Simulation summary

r2SCAN+rVV10 run on rhombohedral AlSbO3 (R-3) finished: E_vac − E_CBM (monolayer) = 1.27 eV, layer thickness d (between outermost atomic centres) = 4.01 angstrom, strain ε of the layer when freed from the bulk = 0.0 %, center-to-center distance between adjacent layers in the bulk = 6.77 angstrom, shortest interatomic distance between layers = 3.94 angstrom
r2SCAN+rVV10 run on rhombohedral Ge4As2Te7 (R-3m) finished: E_vac − E_CBM (monolayer) = 4.25 eV, layer thickness d (between outermost atomic centres) = 20.63 angstrom, strain ε of the layer when freed from the bulk = -0.2 %, center-to-center distance between adjacent layers in the bulk = 23.69 angstrom, shortest interatomic distance between layers = 3.90 angstrom